Simulation summary

Cs₂AgMgF₆ [P4/mmm] | r2SCAN | effective mass of holes in the a–b plane: 1.8 mₑ | hole mass parallel to the c-axis: 33 mₑ
zinc(0001)/zinc diphosphide (001) | r2SCAN+rVV10 | minimum distance across the interface d_min: 2.37 angstrom | interface dipole potential: 0.05 eV